Simulation summary

We ran DFT (r2SCAN) on CMg2O2V (I4/mmm) and found that its unit cell volume (36 atoms) is 332.3 Å³.
We ran DFT-PBEsol on Fe6Ge2Mn3Si (Immm) and found that its conventional cell volume is 261.0 Å³, its number of atoms in the cell is 24 and its volume per atom is 10.88 Å³.
When tantalum dinitride (C2/m) is calculated with DFT (r2SCAN), the unit cell volume is 2110 Å³, the number of atoms in the cell is 144 and the volume per atom is 14.65 Å³.
We ran PET-OMat-S (machine-learned potential) on Ga2Pd9Ta (P4/mmm) and found that its unit cell volume is 183.3 Å³ and its number of atoms in the cell is 12.
We ran r2SCAN+rVV10 on CaSnSb2 (I4/mcm) and found that its unit cell volume is 462.2 Å³ and its number of formula units Z is 4.
When Ag2Pd5 (R-3m) is calculated with DFT (r2SCAN), the unit-cell volume (hexagonal axes, 21 atoms) is 329.1 Å³.
When hexagonal Laves phase Cr2Ta is calculated with SevenNet-l3i5 (machine-learned potential), the volume of the conventional unit cell (Z = 4) is 167.0 Å³.
We ran DFT-PBEsol on ZnTh2HfP2N8 (P1) and found that its cell volume (Z = 1) is 187.5 Å³.
When MoCrCoIr (Pmmm) is calculated with DFT (r2SCAN), the cell volume V is 52.96 Å³ and the number of atoms in the cell is 4.
When ordered Sn0.1Ge0.1Si0.8 (Imm2) is calculated with SCAN+rVV10, the unit cell volume (20 atoms) is 427.3 Å³.
We ran r2SCAN+D3(BJ) on Cu2O (Pn-3m) and found that its cell volume is 76.14 Å³ and its number of atoms in the cell is 6.
When metaarsenic acid (P2_1/c) is calculated with r2SCAN+rVV10, the unit cell volume is 232.0 Å³, the number of formula units Z is 4 and the volume per atom is 11.60 Å³.
We ran DFT (r2SCAN) on Au6Ba2Sr (P6/mmm) and found that its cell volume V (9 atoms) is 247.3 Å³.
We ran r2SCAN+rVV10 on AlInS2 (P6_3mc) and found that its volume of the unit cell is 190.5 Å³ and its number of formula units Z is 2.
When PTeY2 (C2/m) is calculated with vdW-DF3-opt1, the unit cell volume is 201.3 Å³ and the number of formula units Z is 2.
When InGa3Sb4 (I-42m) is calculated with DFT (LDA), the cell volume V is 471.3 Å³ and the number of atoms in the cell is 16.